crystal	symmetry	method	ΔH_mix relative to Sr2SnS4 (Ama2) and Ba2SnS4 (Ama2) [meV per atom]
BaSr3Sn2S8	C2	BEEF-vdW	0.866